Mo$_{7}$Cu (space group P4/mmm, #123) was studied in r²SCAN, where its cell volume (8 atoms) equals 122.0 Å³.
Within r²SCAN, EuRuO$_{4}$ (space group Pbcn, #60) is found to have a unit-cell volume (Z = 4) of 324.5 Å³ and a volume per atom of 13.52 Å³.